{"compound": "Bi4Ge3O12(100) [I-43d] covered by GeS(001) [Pnma]", "method": "r²SCAN+rVV10", "work of separation [J/m²]": 0.76, "shortest distance across [Å]": 1.84, "interface dipole [eV]": -0.40}
{"compound": "ordered W0.125Mo0.875", "space_group": "R-3m, #166", "method": "r²SCAN", "states at the Fermi level per eV per atom of its element (W 5d)": 0.36, "states at the Fermi level per eV per atom of its element (Mo 4d)": 0.44}
{"compound": "Li2CaThCl8", "space_group": "P-1, #2", "method": "r²SCAN+rVV10", "energy above hull [meV/atom]": 74, "cohesive energy [eV/atom]": 4.27, "density [g/cm³]": 2.93, "formation energy with spin-orbit coupling [eV/atom]": -2.415}
{"compound": "CaYNi4", "space_group": "F-43m", "method": "r²SCAN", "magnetisation [T]": 0.041, "spin polarisation at Fermi level [%]": -28}
{"compound": "AuTiSe3", "space_group": "C2/m, #12", "system": "non-spin-polarized", "method": "r²SCAN+rVV10", "computed least direct gap [eV]": 0.59}
{"compound": "FeCoGe4", "space_group": "Cmmm, #65", "method": "r²SCAN", "mean Bader charge (Fe) [e]": -0.20, "mean Bader charge (Co) [e]": -0.35, "mean Bader charge (Ge) [e]": 0.14}
{"compound": "perovskite SrCeO3", "system": "(100) facet", "method": "r²SCAN", "surface energy [J/m2]": 0.96}
{"compound": "SrCu4Ag", "space_group": "Cmmm, #65", "method": "r²SCAN", "unscreened plasma energy of free electrons [eV]": 5.96, "least unscreened plasma energy over polarisations [eV]": 4.79, "lowest plasmon [eV]": 7.14, "plasmonic quality −ε1/ε2 at 633 nm": 1.1, "sunlight absorbed by an opaque piece [%]": 29, "daylight through a 10 nm film [%]": 42}
{"compound": "C16H24Br4N2Zn", "space_group": "P1", "method": "r²SCAN+rVV10 shifted to the HSE06 gap", "refractive index at long wavelengths": 1.74, "electronic permittivity": 3.04, "refractive index at 589 nm": 1.78, "birefringence at long wavelengths": 0.201, "birefringence at 589 nm": 0.223, "Abbe number": 27}
{"compound": "CsMnSbCl6", "space_group": "P312", "method": "r²SCAN+U+rVV10", "sizes of spin moments (with spin-orbit coupling, Mn) [μB]": 4.50, "net spin moment (with spin-orbit coupling) [μB per formula unit]": 5.00}
{"compound": "ordered Hg0.5Zn0.5Te", "space_group": "I-42d, #122", "method": "r²SCAN with spin–orbit coupling", "remark": "The undoped crystal's own electrons and holes change the coefficient by 10 μV/K or more up to 10¹⁸ per cm³ at 600 K and up to 10¹⁹ at 900 K, and the second set's often at heavier doping and lower temperature too. Those values, of which some even have their sign reversed, hang on the gap, and on giving electrons and holes the same relaxation time. r2SCAN usually makes a gap too narrow. HSE06 gives these bands a gap of 0.79 eV", "undoped conductivity over relaxation time (a, 300 K) [×10¹⁸ per Ω m s]": 0.00081, "undoped conductivity over relaxation time (a, 600 K) [×10¹⁸ per Ω m s]": 0.076, "undoped conductivity over relaxation time (a, 900 K) [×10¹⁸ per Ω m s]": 0.41, "undoped conductivity over relaxation time (c, 300 K) [×10¹⁸ per Ω m s]": 0.00079, "undoped conductivity over relaxation time (c, 600 K) [×10¹⁸ per Ω m s]": 0.073, "undoped conductivity over relaxation time (c, 900 K) [×10¹⁸ per Ω m s]": 0.39}
{"compound": "La3Mg3PtAu2", "space_group": "P-62m, #189", "method": "r²SCAN", "nearest neighbours (Mg–Pt) [Å]": 2.77, "nearest neighbours (Mg–Au) [Å]": 3.09, "nearest neighbours (La–Au) [Å]": 3.17}
{"compound": "CrP", "space_group": "Cmcm, #63", "method": "GGA-PBEsol", "lowest optical phonon at the zone centre (negative if imaginary) [cm⁻¹]": 144.1}
{"compound": "Rb3InNp3S8", "space_group": "R-3m", "method": "r²SCAN+rVV10", "spin polarisation of current [%]": 100}
{"compound": "Rb4TlI5", "space_group": "Immm, #71", "method": "HSE06", "computed least direct gap [eV]": 4.17, "computed band gap with spin-orbit coupling [eV]": 3.59, "computed least direct gap with spin-orbit coupling [eV]": 3.63}
{"compound": "BeZnO2", "space_group": "I-42d, #122", "method": "DD-RSH-CAM", "computed smallest direct gap [eV]": 6.247}
{"compound": "zircon (ZrSiO4)", "method": "PBE0", "static dielectric constant": 12.0, "lab value": "static permittivity = 12 (zircon, ceramic, approximate value)"}
{"compound": "Cu2CdSiTeSe3", "space_group": "Cm, #8", "system": "at a temperature of 300 K", "method": "r²SCAN", "lattice thermal conductivity within one 100 nm grain (a) [W/(m K)]": 1.6, "lattice thermal conductivity within one 100 nm grain (b) [W/(m K)]": 1.7, "lattice thermal conductivity within one 100 nm grain (c) [W/(m K)]": 1.4}
{"compound": "Ti8N2H", "space_group": "C2/m", "method": "r²SCAN", "density [g/cm³]": 4.72, "energy above competing phases [meV/atom]": 50, "cohesive energy [eV/atom]": 5.30, "states at Fermi level [per eV per atom]": 0.65}
{"compound": "Ni2Te3O8", "space_group": "C2/c, #15", "system": "(110) facet, O termination above Ni, from the bulk band edges", "method": "r²SCAN+U", "surface ionization energy [eV]": 6.31}
{"compound": "NiPdAuZn", "space_group": "Pmmm, #47", "method": "r²SCAN", "bulk modulus [GPa]": 168}
{"compound": "ZrIrNiAl", "space_group": "F-43m, #216", "system": "substitutional Zn on the Al site (Zn_Al), 1-in-8 replacement", "method": "r²SCAN", "density of states within about 0.4 eV of the Fermi level [states/eV per atom]": 0.620}
{"compound": "AgH2F3", "space_group": "C2/c, #15", "system": "(010) facet", "method": "r²SCAN", "surface energy [J/m2]": 0.32}
{"compound": "Ti4CoIn3", "space_group": "P4/mmm", "method": "r²SCAN with spin–orbit coupling", "orbital moments (spins along b, Co) [μB]": 0.044, "orbital moments (spins along c, Co) [μB]": 0.043}
{"compound": "lithium niobite (LiNbO2)", "system": "substitutional Cl on the O site (Cl_O)", "method": "HSE06", "transition level above valence band (+1/0) [eV]": 1.67, "transition level below conduction band (+1/0) [eV]": 0.73, "transition level above valence band (0/-1) [eV]": 2.14}
{"compound": "TbMg(100) [Pm-3m] covered by V(100) [Im-3m]", "method": "r²SCAN+rVV10", "work of separation [J/m²]": 2.68, "shortest distance across [Å]": 2.72, "contact potential [eV]": 0.88}
{"compound": "FeCo10B3", "space_group": "Fm-3m", "system": "(111) surface", "method": "r²SCAN", "surface energy [J/m2]": 2.44}
{"compound": "MgScAu4Al2", "space_group": "R-3m, #166", "method": "LAK", "density of states within about 0.4 eV of the Fermi level [states/eV per atom]": 0.353}
{"compound": "Pd solute in Ni at 550 K", "method": "r²SCAN", "free energy of segregation to grain boundaries [eV]": -0.398, "segregation energy at the deepest site [eV]": -0.669, "volume added per dissolved atom [Å³]": 5.121}
{"compound": "Eu3Pd4As4", "space_group": "Pmmm, #47", "system": "(001) facet, Pd termination above As", "method": "r²SCAN", "work function [eV]": 4.28}
{"compound": "CsTlPbS2", "space_group": "C2/m", "method": "r²SCAN+rVV10", "field gradient Vzz (Cs) [×10²¹ V/m²]": -7.56, "field gradient's asymmetry (Cs)": 0.35, "quadrupole coupling size (Cs) [MHz]": 0.627, "highest NQR line (Cs) [MHz]": 0.133, "field gradient Vzz (Tl) [×10²¹ V/m²]": -37.5, "field gradient's asymmetry (Tl)": 0.17}
{"compound": "RbPbNpCl6", "space_group": "P-31c, #163", "method": "r²SCAN+U", "formation energy [eV/atom]": -2.02}